First-principles data

We ran G0W0 with the Wannier-Mott model (from r²SCAN) on MgAl2GeN4 (Pmn21) (remark: with the binding by the Wannier-Mott model) and found that its calculated optical gap E_opt from G_0W_0 plus the Bethe-Salpeter equation is 5.34 eV and its lowest direct exciton energy (G0W0+BSE) is 5.34 eV.